PBEsol predicts that Nb7Fe6 (R-3m) has a unit cell volume (hexagonal axes, Z = 3) of 548.9 Å³ and a volume per atom of 14.07 Å³. r²SCAN+SOC gives In8N7Sb (P-4m2) a volume of the unit cell of 278.3 Å³ and a number of atoms in the cell of 16. r2SCAN predicts that Fe2NiSi (Imm2) has a cell volume V (Z = 2) of 88.92 Å³. PBE predicts that L10 PdZn (P4/mmm) has a unit-cell volume of 28.86 Å³ and a number of atoms in the cell of 2. PBEsol gives Sn2GePb (P-4m2) a cell volume V (4 atoms) of 132.4 Å³. r2SCAN predicts that Cd3HgSe4 (R-3m) has a cell volume V (hexagonal axes, 24 atoms) of 556.6 Å³. r²SCAN+D3(BJ) predicts that zirconium chloride (P2/c) has a unit cell volume (10 atoms) of 272.7 Å³. vdW-DF predicts that SnHfBr6 (C2/m) has a cell volume (Z = 2) of 582.6 Å³ and a volume per atom of 36.41 Å³. HSE06 gives ZnSc2SnN4 (I-4) a unit cell volume of 223.2 Å³ and a number of atoms in the cell of 16. PET-OMat-S (machine-learned potential) gives alpha-tungstia (P4/nmm) (remark: doubtful) a unit cell volume (8 atoms) of 114.8 Å³. r²SCAN+U+rVV10 gives KCoFe2Br8 (P1) a cell volume (Z = 1) of 362.4 Å³. AM05 predicts that lead metaantimonate (P-31m) has a volume of the unit cell (Z = 1) of 134.0 Å³ and a volume per atom of 14.89 Å³. LDA predicts that chalcopyrite CuBSe2 has a unit cell volume (Z = 4) of 258.3 Å³ and a volume per atom of 16.14 Å³. EAM (force field) gives Pt5NiCu4 (P4/mmm) a cell volume (Z = 1) of 127.5 Å³. PBEsol predicts that YZn3P3 (P63/mmc) has a volume of the unit cell (14 atoms) of 263.1 Å³ and a volume per atom of 18.79 Å³. PBEsol predicts that rock-salt RbH (Fm-3m) has a cell volume of 208.1 Å³, a number of formula units Z of 4 and a volume per atom of 26.01 Å³. rVV10 predicts that C10H8N2S2 (P2_1/c) has a conventional cell volume (44 atoms) of 462.8 Å³. r²SCAN+rVV10 predicts that C6ON4 (P21/c) has a cell volume V (44 atoms) of 613.4 Å³. PBEsol predicts that Ba6Sn3Al2In (Cm) has a volume of the conventional unit cell of 1020 Å³ and a number of formula units Z of 2. r2SCAN predicts that CsTi24O6N21 (Cm) has a conventional cell volume (Z = 2) of 1127 Å³. r2SCAN predicts that HfPd2O6 (P-31m) has a unit cell volume of 100.5 Å³ and a number of formula units Z of 1. r2SCAN gives Li4Sr3Si2N6 (C2/m) a unit cell volume (Z = 2) of 365.4 Å³ and a volume per atom of 12.18 Å³. r2SCAN predicts that CoNiBeAl (F-43m) has a cell volume V of 164.5 Å³ and a number of formula units Z of 4. r2SCAN gives YNi4In (F-43m) a volume of the conventional unit cell of 341.3 Å³ and a number of formula units Z of 4. r2SCAN predicts that ZnWSiN4 (R3m) has a unit cell volume (hexagonal axes, 21 atoms) of 240.7 Å³. PBEsol gives MgSe2 (R-3m) a unit cell volume (hexagonal axes) of 220.7 Å³ and a number of formula units Z of 3. LDA gives WNb2CN2 (Immm) a cell volume (Z = 2) of 124.8 Å³ and a volume per atom of 10.40 Å³. PBE+D3(BJ) predicts that tin(II) oxide (Pmn2_1) has a volume of the unit cell (4 atoms) of 74.52 Å³ and a volume per atom of 18.63 Å³. r2SCAN gives L21 Ru2FeSn a conventional cell volume (16 atoms) of 236.5 Å³ and a volume per atom of 14.78 Å³. PBEsol predicts that Y2CoNi4Sn3 (P-4m2) has a cell volume of 175.4 Å³ and a number of formula units Z of 1. PBE gives KRhSe2 (R-3m) a volume of the unit cell (hexagonal axes, 12 atoms) of 280.9 Å³ and a volume per atom of 23.41 Å³. r2SCAN predicts that GaAl2B2P2N3 (Cm) has a unit cell volume of 230.2 Å³ and a number of atoms in the cell of 20.